DFT results

At the r²SCAN shifted to the HSE06 gap level, K2Dy4Cu4S9 (C2/m) (remark: 4f levels left out) shows a computed excess of the optical onset over the energy gap of 1.11 eV, a lowest photon energy with direct absorption coefficient α_dir ≥ 10 μm⁻¹ of 3.37 eV, an absorption coefficient at 589 nm from direct transitions of 0.20 per μm and an ideal solar cell efficiency for a 0.5 μm thick absorber with direct absorption only of 8.7 %.
At the r²SCAN+rVV10 shifted to the HSE06 gap level, Rb3Bi2ScS6 (C2/m) shows a computed excess of the optical onset over the energy gap of 0.55 eV, a lowest photon energy with direct absorption coefficient α_dir ≥ 10 μm⁻¹ of 3.16 eV, an absorption coefficient at 589 nm from direct transitions of 0.00 per μm and an ideal solar cell efficiency for a 0.5 μm thick absorber with direct absorption only of 3.1 %.